DFT results

* Ba7PbLa16Cu4Pt4O40 (space group P1): r²SCAN+U (remark: the magnetic order is undecided) M$_{tot}$ 4.00 μB per formula unit
* AgGaSi$_3$H$_2$Br$_3$ (space group C2/m, No. 12): r²SCAN total magnetic moment 0.00 μB/formula unit
* RaCaGdBiO$_6$ (space group C2/c, No. 15): r²SCAN total magnetic moment 0.00 μB/formula unit
* CuCd$_2$InSe$_4$ (space group I$\bar{4}$2m, No. 121): r²SCAN total magnetic moment 0.00 μB per formula unit
* ZrZn$_2$Ge$_2$ (space group Cmcm, No. 63): r²SCAN magnetic moment 0.00 μB/formula unit
* HfClF$_3$ (space group I4mm, No. 107): r²SCAN magnetic moment 0.00 μB/formula unit
* SmAu2Si2 (space group I4/mmm): HSE06 (remark: other calculations of this phase find no net moment) total magnetic moment 5.93 μB/formula unit
* chi-WCo$_3$: PBEsol (remark: other calculations of this phase find no net moment) magnetic moment per formula unit 0.75 μB
* CeAl$_4$ (space group I4/mmm, No. 139): PBE net moment per formula unit 0.72 μB
* strontium hydride bromide (space group P4/nmm, No. 129): r²SCAN total magnetic moment 0.00 μB/formula unit
* ScSBr (space group Pmmn): r²SCAN+rVV10 total spin moment per formula unit 0.00 μB
* Fe(NO3)3·5H2O (space group P-1): r²SCAN+U+rVV10 net moment per formula unit 5.00 μB